Simulation summary

MnPdCu14 [Amm2] by DFT-r2SCAN -> volume of the unit cell (32 atoms) 381.4 Å³, volume per atom 11.92 Å³
MgAgAs [#216] by DFT-HSE06 -> volume of the unit cell (Z = 4) 250.1 Å³
Sc$_{3}$RuOs$_{2}$P$_{3}$ [#38] by DFT-r2SCAN -> volume of the unit cell 268.7 Å³, number of atoms in the cell 18
Y$_{2}$PtGe$_{6}$ [#64] by DFT-r2SCAN -> volume of the unit cell (Z = 8) 1428 Å³
Fe$_{2}$Pt$_{3}$Mn [#12] by DFT-HSE06 (remark: not the ground state) -> volume of the unit cell 177.2 Å³, number of formula units Z 2
NaZnAs [#129] by SevenNet-l3i5 (machine-learned potential) -> volume of the unit cell (6 atoms) 125.4 Å³, volume per atom 20.90 Å³
Mn2Ir4AlGe [P4/mmm] by DFT-r2SCAN -> volume of the unit cell (Z = 1) 110.7 Å³
wurtzite AlN [P63mc] by DFT (LDA) -> volume of the unit cell (Z = 2) 41.08 Å³
Ag$_{2}$Fe$_{2}$SeTe$_{3}$ [#5] by DFT-PBEsol (remark: not the ground state) -> volume of the unit cell 412.4 Å³, number of atoms in the cell 16, volume per atom 25.77 Å³
NbMoCSi [#31] by DFT-r2SCAN -> volume of the unit cell (Z = 2) 105.6 Å³
CuInGeS$_{4}$ [#82] by DFT (LDA) -> volume of the unit cell (14 atoms) 293.2 Å³, volume per atom 20.94 Å³
PdSi$_{2}$ [#12] by DFT-r2SCAN -> volume of the unit cell 187.2 Å³, number of atoms in the cell 12
InBAs$_{2}$ [#115] by DFT-PBEsol -> volume of the unit cell (Z = 1) 80.31 Å³, volume per atom 20.08 Å³
Sr6Mn3O11 [Immm] by r2SCAN+U -> volume of the unit cell 547.2 Å³, number of atoms in the cell 40, volume per atom 13.68 Å³
HfMnIrSn [#216] by DFT-r2SCAN -> volume of the unit cell (Z = 4) 256.6 Å³
GdN [#225] by LAK -> volume of the unit cell 127.1 Å³, number of formula units Z 4